When the point defect v_Zn^{0} in CdMg4O6Zn (space group C2/m, monoclinic) (48 atoms/cell) is calculated with BLYP (remark: doubtful: the moment doesn't fit the electron count, so bands are partly filled on this k-mesh), the total spin magnetic moment of the cell is 1.893 μB and the maximum local spin moment is 0.131 μB. When the point defect F_O in BaO2Rb2 (space group C2/m, monoclinic) (1-in-14 replacement) is calculated with GGA-PBEsol (remark: doubtful), the total spin magnetic moment of the cell is 0.000 μB and the maximum local spin moment is 0.000 μB. When Si substituting for O (site 1 of 3) in Ta2O5 (space group Pmmn) (10% Si) is calculated with r2SCAN+SOC (remark: doubtful: the moment doesn't fit the electron count, so bands are partly filled on this k-mesh), the total spin magnetic moment of the cell is 0.847 μB, the maximum local spin moment is 0.201 μB and the maximum on-site orbital magnetic moment (absolute value) is 0.015 μB.